DFT results

When tetragonal Ni₄LaGe₂ (I4/mcm) is calculated with DFT (r2SCAN), the Ni NQCC (absolute value) is 9.90 MHz, the highest zero-field quadrupole resonance frequency of the Ni nuclei is 5.04 MHz, the main component V_zz of the EFG tensor at Ge is 4.27 ×10²¹ V/m², the (V_xx − V_yy)/V_zz at the Ge site is 0.44, the Ge NQCC (absolute value) is 20.2 MHz and the highest zero-field quadrupole resonance frequency of the Ge nuclei is 3.32 MHz.
We ran DFT (PBEsol) on hexagonal Al₁₃La₁₆ (P-62m) and found that its G is 27 GPa and its Young's modulus of elasticity is 68 GPa.
When RbPdI2Br6 (P1) is calculated with r²SCAN+rVV10, the electron effective mass at 20° from the normal to the ab plane is 0.65 mₑ, the m_e* at 18° from b is 2.8 mₑ and the electron effective mass at 18° from the normal to the bc plane is 15 mₑ.
When a (101)-oriented tetragonal Ta₂MgO₆ surface (P4₂/mnm) (terminated by half a plane of Mg, with O beneath) is calculated with DFT (r2SCAN), the mean in-plane tensile surface stress is -0.6 N/m.
We ran DFT (r2SCAN) on hexagonal NiMg (P6₃/mmc) and found that its mean atomic volume is 14.3 Å3/atom.
When cubic HfPo (F-43m) is calculated with WC, the D(E) averaged from about 0.2 eV below to about 0.2 eV above E_F is 1.895 states/eV per atom.
We ran DFT (r2SCAN) on hexagonal MgSc₂C (P6₃/mmc) and found that its distance between the nearest scandium and carbon atoms is 2.27 Å and its first-neighbor distance r(Mg–Mg) is 3.32 Å.
When cubic AlZnAu (F-43m) is calculated with DFT (r2SCAN), the Au 5d PDOS at E_F (states/eV/Au atom) is 0.073, the Zn 3d PDOS at E_F (states/eV/Zn atom) is 0.010 and the Al 3p PDOS at E_F (states/eV/Al atom) is 0.53.
We ran DFT (r2SCAN) on hexagonal Ru₃Sc₃BP₂ (P-62m) and found that its bulk modulus K is 186 GPa.
When cubic PdSb₂ (Pa-3) is calculated with r²SCAN with spin–orbit coupling (remark: The undoped crystal's own electrons and holes change the coefficient by 10 μV/K or more up to 10²¹ per cm³ at 300 K, up to 10²¹ at 600 K and up to 10²¹ at 900 K, and the second set's often at heavier doping and lower temperature too. Those values hang on the overlap, and on giving electrons and holes the same relaxation time. HSE06 gives these bands no gap), the intrinsic electron or hole concentration at 300 K is 7.8e+20 per cm³, the intrinsic electron or hole concentration at 600 K is 8.6e+20 per cm³ and the intrinsic electron or hole concentration at 900 K is 9.9e+20 per cm³.
We ran r²SCAN shifted to the HSE06 gap on Rb4CdU3O12 (Im-3m) and found that its direct absorption onset at α = 10 μm⁻¹ is 4.37 eV, its direct optical absorption coefficient α at λ = 589 nm is 0.00 per μm and its ideal solar conversion efficiency of a 0.5 micron thick PV cell without phonon-assisted absorption is 0.0 %.
When orthorhombic IrRhO₄ (Cmmm) is calculated with DFT (r2SCAN), the absorption cross section per particle volume (C_abs/V) for a small sphere immersed in water, 400 to 700 nm is 11 μm²/μm³ and the absorption cross section per particle volume (C_abs/V) for a small sphere immersed in water, 700 to 1350 nm is 13 μm²/μm³.
We ran DFT (r2SCAN) on rhombohedral Cu₃Ni (R-3m) and found that its Ni 3d PDOS at E_F (states/eV/Ni atom) is 0.87 and its Cu 3d PDOS at E_F (states/eV/Cu atom) is 0.098.
When tetragonal ScCu₂Bi₂O₄Te₂ (I4/mmm) is calculated with r²SCAN+rVV10, the bulk modulus K is 76 GPa.
When Mg8SeTe7 (Pmm2) (+1.5% uniaxial strain along [010]) is calculated with DFT (PBEsol), the conduction-band effective mass is 0.18 mₑ.
We ran DFT (r2SCAN) on YTiN2 (P63/mmc) and found that its theoretical density is 5.77 g/cm³, its energy relative to competing phases is 249 meV/atom, its E_coh is 6.30 eV atom⁻¹ and its density of states at the Fermi energy is 0.28 per eV per atom.
When cubic Zn₄MoV (F-43m) is calculated with DFT (r2SCAN), the bulk modulus K is 129 GPa.
When hexagonal AlYCO (P6₃mc) is calculated with WC, the mean atomic volume is 13.2 Å3/atom.
When a (100)-oriented tetragonal AlIn₄PAs₄ surface (I-4m2) (6.3 Å slab) is calculated with DFT (r2SCAN), the surface ionisation energy is 5.22 eV.
When hexagonal Sr₃Ba₃Sb₂N₂ (P6₃/mmc) is calculated with r²SCAN+rVV10 with HSE06 band edges, the p-type pinning level above the valence band edge is 0.10 eV and the n-type doping limit (E_CBM − E_F) is -0.44 eV.
When tetragonal GaPdRhZr (I-4m2) is calculated with DFT (r2SCAN), the ρλ along the worst axis is 87.9 ×10⁻¹⁶ Ω m².
We ran r²SCANh on monoclinic Al₂Ca₄Ge₂AsP (Pm) and found that its calculated smallest direct gap is 0.659 eV and its median optical excitation energy is 3.814 eV.
We ran DFT (r2SCAN) on tetragonal AlInMnS₄ (I-4) and found that its 3d-projected electron count per Mn site in the occupied bands is 5.3, its Mn 3d-band center vs. VBM (occupied states) is -2.31 eV, its 5s-projected electron count per In site in the occupied bands is 0.9, its In 5s-band center vs. VBM (occupied states) is -6.40 eV, its 5p-projected electron count per In site in the occupied bands is 1.5 and its 3p-projected electron count per Al site in the occupied bands is 1.6.
When Zn2GeSiP4 (I-42m) is calculated with HISS+SOC, the calculated band gap is 1.52 eV.